Computed values

When rhombohedral intermetallic Ti2Nb3Re2Cu (space group R-3m, No. 166) is calculated with r²SCAN, the unit cell volume (hexagonal axes, 24 atoms) is 379.9 Å³ and the volume per atom is 15.83 Å³.
When hexagonal I1 Ir1 Se1 (space group P63mc, No. 186) is calculated with vdW-DF3-opt2, the unit cell volume is 146.8 Å³, the number of formula units Z is 2 and the volume per atom is 24.46 Å³.